PBEsol run on orthorhombic Hf2Nb3 in Fmmm finished: cell volume (20 atoms) = 381.3 Å³
r2SCAN+rVV10 run on triclinic Cu2Ge2Te3 in P-1 finished: unit cell volume = 1085 Å³, number of atoms in the cell = 42
HSE06 run on Cd2HgSeTe2 in Imm2 finished: conventional cell volume (12 atoms) = 398.7 Å³
PBE run on Nb4GeC3 in P-43m finished: unit cell volume = 131.1 Å³, number of atoms in the cell = 8, volume per atom = 16.39 Å³
r2SCAN run on SiGe3 in P-4m2 finished: conventional cell volume = 88.15 Å³, number of formula units Z = 1
PBEsol run on monoclinic SrMgCdP2 in P21/m finished: conventional cell volume (10 atoms) = 228.8 Å³
r2SCAN+rVV10 run on monoclinic NaInTeSe in Cc finished: volume of the unit cell (16 atoms) = 502.2 Å³
MACE-MPA-0+D3(BJ) (machine-learned potential) run on tetragonal lithium gallium oxide (LiGaO2) in I41/amd finished: unit cell volume = 139.1 Å³, number of atoms in the cell = 16
r2SCAN run on Heusler Co2MnGa in Fm-3m finished: unit cell volume = 183.0 Å³, number of formula units Z = 4
MS-B86bl run on hexagonal Zr4GeCdC2 in P-6m2 finished: unit cell volume = 139.7 Å³, number of atoms in the cell = 8
r2SCAN+D3(BJ)-ATM run on monoclinic titanium tritelluride (TiTe3) in P21/m finished: unit cell volume (8 atoms) = 218.0 Å³
r2SCAN+rVV10 run on orthorhombic K2TiOF4 in Pnma finished: unit cell volume = 460.5 Å³, number of atoms in the cell = 32, volume per atom = 14.39 Å³
r2SCAN run on orthorhombic Ru2AlNi in Pmm2 finished: volume of the unit cell = 51.66 Å³, number of atoms in the cell = 4
r2SCAN+rVV10 run on orthorhombic Ba2CdTe3 in Pnma finished: unit cell volume (24 atoms) = 897.1 Å³
PET-MAD-S 1.6 (machine-learned potential) run on monoclinic LaYTl2Te3S in Pm finished: volume of the conventional unit cell = 280.7 Å³, number of formula units Z = 1
optB86b-vdW run on CsCl-type TmAu finished: unit cell volume (2 atoms) = 43.52 Å³